DFT results

Formula & Symmetry & Method & Remark & Result \\
\hline
MoWGe$_{4}$ & Cmmm & r2SCAN+SOC & - & cell volume V 180.6 Å³; number of formula units Z 2 \\
Ca$_{2}$CoO$_{3}$ & Immm & HSE06 hybrid DFT & - & cell volume V 147.3 Å³; number of formula units Z 2; volume per atom 12.28 Å³ \\
K$_{2}$NaCdBr$_{5}$ & Cmc2$_{1}$ & r2SCAN+rVV10 & - & cell volume V (36 atoms) 1091 Å³ \\
ZnAl$_{2}$SnSb$_{4}$ & I$\bar{4}$2m & PET-OMAD-S (machine-learned potential) & - & cell volume V 480.1 Å³; number of formula units Z 2 \\
strontium yttrium ruthenate & P4/mmm & DFT (PBEsol) & - & cell volume V (Z = 1) 139.7 Å³; volume per atom 13.97 Å³ \\
AuC$_{6}$ & P6/mmm & r2SCAN+SOC & doubtful: it relaxed to a cell whose proportions differ from the given one's by over 8% & cell volume V 94.66 Å³; number of atoms in the cell 7; volume per atom 13.52 Å³ \\
Ti4AlSi3 & Pm & DFT (PBEsol) & - & cell volume V 120.1 Å³; number of atoms in the cell 8; volume per atom 15.01 Å³ \\
Cs$_{5}$SnAs$_{3}$ & Pnma & r2SCAN+rVV10 & - & cell volume V (36 atoms) 1458 Å³ \\
PuCuIn$_{5}$ & P4/mmm & r2SCAN meta-GGA & - & cell volume V (Z = 1) 162.9 Å³ \\
AlSb & F-43m & DFT-LDA & - & cell volume V 227.0 Å³; number of formula units Z 4 \\
La$_{4}$Te$_{2}$I$_{3}$ & P$\bar{3}$m1 & HSE06+D3 & - & cell volume V (Z = 1) 309.1 Å³ \\
orthorhombic GeS2 & Fdd2 & PET-MAD (a learned potential that was trained on r2SCAN), at its own relaxed structure and not DFT's & - & cell volume V (72 atoms) 1932 Å³ \\